Calculated properties

crystal, space group, method, result
Y4RuCo, I422, r²SCAN+rVV10, cell volume V (Z = 2) 283.6 Å³
B20 ruthenium monosilicide, -, DFT-PBE, unit cell volume (8 atoms) 106.2 Å³; volume per atom 13.28 Å³
SiGe, Pmma, DFT-PBE, unit cell volume (4 atoms) 87.74 Å³; volume per atom 21.94 Å³
Cs3BiAs6Se12, P-3, DFT-PBEsol, unit-cell volume (22 atoms) 689.0 Å³; volume per atom 31.32 Å³
Ti2NbMo5, C2/m, OFR2, conventional cell volume (Z = 2) 251.4 Å³
1T-hafnium diselenide, -, rev-vdW-DF2, volume of the unit cell 75.76 Å³; number of formula units Z 1
YTiCu6, Pmm2, DFT-PBEsol, cell volume V 112.3 Å³; number of atoms in the cell 8
SrCaO2, P-6m2, rigid-ion Morse (force field), unit cell volume 61.37 Å³; number of formula units Z 1
Ho5TeS4, R-3m, DFT-r2SCAN, unit cell volume (hexagonal axes) 658.8 Å³; number of formula units Z 3
PbCd3Se4, Cm, PET-MAD-S 1.6 (machine-learned potential), cell volume V (16 atoms) 469.7 Å³
Tl3Ge2F11, Immm, DFT-r2SCAN, cell volume 622.7 Å³; number of atoms in the cell 32
GaPOS3, P1, SevenNet-0 (machine-learned potential), cell volume V (6 atoms) 129.9 Å³